{"compound": "trigonal W2TiMoTe8", "space_group": "#156", "method": "r2SCAN+rVV10", "conventional cell volume [Å³]": 314.5, "number of formula units Z": 1}
{"compound": "rock-salt ScN", "space_group": "Fm-3m", "method": "r²SCAN", "conventional cell volume [Å³]": 91.73, "number of atoms in the cell": 8}
{"compound": "rhombohedral Hg6S5Se", "space_group": "#160", "method": "r²SCAN", "conventional cell volume (hexagonal axes, Z = 3) [Å³]": 958.0}
{"compound": "hexagonal WMo2N3", "space_group": "#187", "method": "PBEsol", "conventional cell volume (Z = 2) [Å³]": 118.3}
{"compound": "trigonal Lu2O2(CN2)", "space_group": "#164", "method": "r²SCAN", "conventional cell volume [Å³]": 91.56, "number of atoms in the cell": 7, "volume per atom [Å³]": 13.08}
{"compound": "hexagonal Nb2CO", "space_group": "#187", "method": "SevenNet-0 (machine-learned potential)", "conventional cell volume [Å³]": 45.78, "number of atoms in the cell": 4, "volume per atom [Å³]": 11.44}
{"compound": "LaGa2", "space_group": "P6/mmm", "method": "AM05", "conventional cell volume (Z = 1) [Å³]": 69.31}
{"compound": "tetragonal aluminum oxide (Al2O3)", "space_group": "#115", "method": "r²SCAN", "conventional cell volume (5 atoms) [Å³]": 50.72, "volume per atom [Å³]": 10.14}